Computed values

| Compound | Symmetry | Functional | Result |
|---|---|---|---|
| Ca3P2 | No. 164 | r²SCAN+rVV10 | hole effective mass in the ab plane 2.0 m0; hole effective mass along the c axis 0.31 m0 |
| Zn5Te4S | Imm2 | r²SCAN+rVV10 | m*_h,a 0.15 m0; hole effective mass along the c axis 0.63 m0; b-axis hole mass m_h,b 23 m0 |
| KAsH | No. 12 | r²SCAN | b-axis hole mass m_h,b 0.27 m0; hole effective mass at 20° from [10−1] 0.90 m0; hole effective mass at 27° from [101] 0.95 m0 |
| Sr3CdO4 | No. 65 | r²SCAN | b-axis hole mass m_h,b 0.76 m0; hole effective mass along the c axis 3.0 m0; m*_h,a 3.2 m0 |
| AgF | No. 193 | r²SCAN | hole effective mass in the ab plane 2.8 m0; hole effective mass along the c axis 18 m0 |
| Sr6PN2Cl3 | No. 12 | r²SCAN+rVV10 | m_h at 9° to [100] 6.0 m0; b-axis hole mass m_h,b 6.4 m0; effective mass of holes at 9° to the ab-plane normal 37 m0 |
| CsYMnTe3 | Cmcm | r²SCAN+rVV10 | m*_h,a 0.36 m0; hole effective mass along the c axis 2.2 m0; b-axis hole mass m_h,b 2.8 m0 |
| K2TlUBr6 | No. 12 | r²SCAN+U | b-axis hole mass m_h,b 15 m0; hole effective mass along the c axis 19 m0 |
| Sr4Bi2O9 | No. 14 | r²SCAN | b-axis hole mass m_h,b 15 m0; effective mass of holes at 12° to the ab-plane normal 41 m0 |
| K3In3RhO8 | No. 166 | r²SCAN | hole effective mass in the ab plane 4.3 m0; hole effective mass along the c axis 16 m0 |
| K6U5V2O23 | No. 14 | r²SCAN | m_h* (2° from a*) 3.0 m0; valence-band hole effective mass at an angle of 2° to c 4.5 m0 |
| C16H16BrNO5 | P21 | r²SCAN+rVV10 | b-axis hole mass m_h,b 1.4 m0 |
| AgFe(SeO3)2 | No. 33 | r²SCAN+U | b-axis hole mass m_h,b 2.9 m0; m*_h,a 4.2 m0; hole effective mass along the c axis 5.7 m0 |
| K3Mg2PaS6 | No. 12 | r²SCAN | m*_h,a 1.1 m0; b-axis hole mass m_h,b 1.2 m0; hole effective mass perpendicular to the ab plane 15 m0 |
| K9BiP4S16 | No. 18 | r²SCAN+rVV10 | m*_h,a 2.4 m0; b-axis hole mass m_h,b 5.3 m0; hole effective mass along the c axis 16 m0 |
| Na2OsBr6 | No. 14 | r²SCAN+rVV10 | hole effective mass at 7° from [10−1] 3.2 m0; hole effective mass at 27° from [101] 12 m0 |
| Na2CaCeBr8 | No. 10 | r²SCAN+rVV10 | effective mass of holes at 7° to the ab-plane normal 7.7 m0; m_h at 7° to [100] 13 m0 |
| LaNiIO6 | No. 149 | r²SCAN | hole effective mass in the ab plane 7.6 m0; hole effective mass along the c axis 49 m0 |
| CoMnO3 | No. 12 | r²SCAN+U | b-axis hole mass m_h,b 2.5 m0; valence-band hole effective mass at an angle of 3° to c 4.1 m0; m_h* (3° from a*) 12 m0 |
| BaZn2Si2O7 | No. 63 | r²SCAN | hole effective mass along the c axis 1.5 m0; b-axis hole mass m_h,b 5.7 m0; m*_h,a 6.2 m0 |
| Na2YScO4 | No. 10 | r²SCAN | m*_h,a 1.8 m0; b-axis hole mass m_h,b 2.2 m0; hole effective mass perpendicular to the ab plane 5.1 m0 |
| AgPtO2 | No. 10 | r²SCAN | effective mass of holes at 3° to the ab-plane normal 1.8 m0; b-axis hole mass m_h,b 3.1 m0; m_h at 3° to [100] 4.6 m0 |
| Ba4As2O | No. 11 | r²SCAN+rVV10 | valence-band hole effective mass at an angle of 2° to c 0.24 m0; b-axis hole mass m_h,b 1.2 m0; m_h* (2° from a*) 5.9 m0 |
| BaCa2O3 | No. 164 | r²SCAN | hole effective mass in the ab plane 1.7 m0; hole effective mass along the c axis 1.4 m0 |
| SrMnGe | No. 129 | r²SCAN | hole effective mass in the ab plane 0.24 m0; hole effective mass along the c axis 16 m0 |
| SiO2 | No. 15 | r²SCAN | m*_h,a 1.7 m0; b-axis hole mass m_h,b 2.6 m0; hole effective mass perpendicular to the ab plane 44 m0 |
| SiS2 | No. 14 | r²SCAN+rVV10 | b-axis hole mass m_h,b 1.4 m0; m*_h,a 2.7 m0; hole effective mass perpendicular to the ab plane 30 m0 |
| Ca2Bi2Se5 | No. 164 | r²SCAN+rVV10 | hole effective mass in the ab plane 0.60 m0; hole effective mass along the c axis 2.0 m0 |
| HgScNpO6 | No. 149 | r²SCAN | hole effective mass in the ab plane 4.4 m0; hole effective mass along the c axis 2.4 m0 |
| Ba8Bi4Zr3O24 | I4/mmm | r²SCAN | hole effective mass in the ab plane 2.1 m0; hole effective mass along the c axis 5.8 m0 |
| Cs2WBr2Cl4 | No. 139 | r²SCAN+U+rVV10 | hole effective mass in the ab plane 4.7 m0; hole effective mass along the c axis 18 m0 |
| Ba2SrGa2O6 | No. 139 | r²SCAN | hole effective mass in the ab plane 0.86 m0 |